At the r²SCAN+rVV10 level, LiTl2RuCl6 (P-3m1) shows a net spin moment of 0.00 μ_B/atom.
At the r²SCAN+U level, Sr5Cu6O14 (P-1) shows a net spin moment of 0.00 μ_B/atom.
At the r²SCAN+rVV10 level, Sr3(SH)4S (C2) shows a net spin moment of 0.00 μ_B/atom.
According to r²SCAN, ZrNb4 (C2/m) has a net spin moment of 0.00 μ_B/atom.
At the r²SCAN level, V6AlAs (Pm-3) shows a net spin moment of 0.17 μ_B/atom.
At the r²SCAN level, Ca2MnAu4Ga3 (P-4m2) shows a net spin moment of 0.00 μ_B/atom.
According to r²SCAN+rVV10, CuBeGaSeS2 (Cc) has a net spin moment of 0.00 μ_B/atom.
At the DFT-LDA level, AgCo4 (I4/m) (-1.5% biaxial strain in the (001) plane) shows a net spin moment of 1.28 μ_B/atom.